Task: estimate the r2SCAN+rVV10 result for Sr$_{3}$Pd (space group #63).
Answer: reflectance at 450 nm 41 %, reflectance at 550 nm 57 %, reflectance at 633 nm 64 % and reflectance at 650 nm 65 %

Q: What does r2SCAN meta-GGA give for NbVCAs (space group P-3m1)?
A: The reflectance at 450 nm is 45 %, the reflectance at 550 nm is 51 %, the reflectance at 633 nm is 56 % and the reflectance at 650 nm is 57 %.

Task: estimate the r2SCAN meta-GGA result for Pd$_{8}$Au$_{2}$Te (space group #12).
Answer: reflectance at 450 nm 58 %, reflectance at 550 nm 63 %, reflectance at 633 nm 64 % and reflectance at 650 nm 65 %

Q: What does r2SCAN meta-GGA give for TiCr$_{5}$ (space group #65)?
A: The reflectance at 450 nm is 49 %, the reflectance at 550 nm is 51 %, the reflectance at 633 nm is 55 % and the reflectance at 650 nm is 56 %.

Q: What does r2SCAN meta-GGA give for Ca$_{4}$Ag$_{2}$Zn (space group #166)?
A: The reflectance at 450 nm is 43 %, the reflectance at 550 nm is 63 %, the reflectance at 633 nm is 77 % and the reflectance at 650 nm is 77 %.

Task: estimate the r2SCAN meta-GGA result for CrRhPt$_{2}$ (space group #123).
Answer: reflectance at 450 nm 70 %, reflectance at 550 nm 63 %, reflectance at 633 nm 63 % and reflectance at 650 nm 64 %

Task: estimate the r2SCAN meta-GGA result for MgTiAgAu (space group #216).
Answer: reflectance at 450 nm 41 %, reflectance at 550 nm 47 %, reflectance at 633 nm 49 % and reflectance at 650 nm 49 %

Q: What does r2SCAN meta-GGA give for Sc$_{4}$SnN$_{2}$S (space group #187)?
A: The reflectance at 450 nm is 38 %, the reflectance at 550 nm is 47 %, the reflectance at 633 nm is 47 % and the reflectance at 650 nm is 48 %.

Task: estimate the r2SCAN meta-GGA result for EuRu$_{2}$P$_{2}$ (space group #139).
Answer: reflectance at 450 nm 44 %, reflectance at 550 nm 41 %, reflectance at 633 nm 44 % and reflectance at 650 nm 44 %

Q: What does r2SCAN meta-GGA give for Sr$_{2}$IrInN (space group #123)?
A: The reflectance at 450 nm is 42 %, the reflectance at 550 nm is 60 %, the reflectance at 633 nm is 72 % and the reflectance at 650 nm is 72 %.

Q: What does r2SCAN meta-GGA give for ZrTiCoPd (space group #99)?
A: The reflectance at 450 nm is 48 %, the reflectance at 550 nm is 48 %, the reflectance at 633 nm is 54 % and the reflectance at 650 nm is 54 %.

Q: What does r2SCAN meta-GGA give for Ba$_{2}$GaAl$_{2}$ (space group #12)?
A: The reflectance at 450 nm is 46 %, the reflectance at 550 nm is 41 %, the reflectance at 633 nm is 44 % and the reflectance at 650 nm is 44 %.

Q: What does r2SCAN meta-GGA give for La$_{2}$TiIr$_{3}$Si$_{4}$ (space group #115)?
A: The reflectance at 450 nm is 46 %, the reflectance at 550 nm is 46 %, the reflectance at 633 nm is 49 % and the reflectance at 650 nm is 51 %.

Q: What does r2SCAN meta-GGA give for Sc$_{2}$RhIrAl$_{4}$ (space group #38)?
A: The reflectance at 450 nm is 45 %, the reflectance at 550 nm is 51 %, the reflectance at 633 nm is 57 % and the reflectance at 650 nm is 57 %.

Task: estimate the r2SCAN meta-GGA result for HfMnPt2 (space group P4/mmm).
Answer: reflectance at 450 nm 51 %, reflectance at 550 nm 51 %, reflectance at 633 nm 54 % and reflectance at 650 nm 54 %

Task: estimate the r2SCAN meta-GGA result for MgZnAl (space group #62).
Answer: reflectance at 450 nm 79 %, reflectance at 550 nm 75 %, reflectance at 633 nm 68 % and reflectance at 650 nm 68 %

Task: estimate the r2SCAN meta-GGA result for BaAgGe$_{2}$ (space group #63).
Answer: reflectance at 450 nm 42 %, reflectance at 550 nm 43 %, reflectance at 633 nm 47 % and reflectance at 650 nm 48 %

Task: estimate the r2SCAN meta-GGA result for BaPtAuIn (space group R3m).
Answer: reflectance at 450 nm 44 %, reflectance at 550 nm 51 %, reflectance at 633 nm 60 % and reflectance at 650 nm 60 %

Task: estimate the r2SCAN meta-GGA result for HfTi$_{2}$S (space group #63).
Answer: reflectance at 450 nm 48 %, reflectance at 550 nm 51 %, reflectance at 633 nm 52 % and reflectance at 650 nm 53 %

Q: What does r2SCAN meta-GGA give for Ti$_{2}$MoSi (space group #123)?
A: The reflectance at 450 nm is 56 %, the reflectance at 550 nm is 56 %, the reflectance at 633 nm is 57 % and the reflectance at 650 nm is 56 %.

Q: What does r2SCAN meta-GGA give for Sc$_{6}$Sb$_{2}$TeSe$_{3}$ (space group #12)?
A: The reflectance at 450 nm is 34 %, the reflectance at 550 nm is 30 %, the reflectance at 633 nm is 32 % and the reflectance at 650 nm is 33 %.

Q: What does r2SCAN meta-GGA give for Sc$_{3}$Pd$_{2}$Zn$_{9}$ (space group #71)?
A: The reflectance at 450 nm is 48 %, the reflectance at 550 nm is 61 %, the reflectance at 633 nm is 66 % and the reflectance at 650 nm is 67 %.

Task: estimate the r2SCAN meta-GGA result for MgZr$_{4}$Ru$_{5}$ (space group #123).
Answer: reflectance at 450 nm 50 %, reflectance at 550 nm 47 %, reflectance at 633 nm 50 % and reflectance at 650 nm 50 %

Q: What does r2SCAN meta-GGA give for HfZr$_{2}$Ni$_{4}$Ge$_{4}$ (space group #71)?
A: The reflectance at 450 nm is 49 %, the reflectance at 550 nm is 49 %, the reflectance at 633 nm is 51 % and the reflectance at 650 nm is 51 %.

Q: What does r2SCAN+rVV10 give for Y$_{5}$SbTe$_{4}$ (space group #139)?
A: The reflectance at 450 nm is 23 %, the reflectance at 550 nm is 21 %, the reflectance at 633 nm is 24 % and the reflectance at 650 nm is 26 %.